Calculated properties

spin-polarised G₀W₀@HSE06 (with PBEsol+U's spin-orbit coupling added) predicts that 4H-BaMnO3 (P63/mmc) has a conduction band edge spin splitting (HSE06+G0W0 with SOC) of 0.00 eV, a QP band gap E$_{g}$ (G0W0/HSE06, with SOC) of 3.94 eV and an E(lowest empty d) − E$_{CBM}$ (G₀W₀/HSE06 + SOC) of 0.00 eV.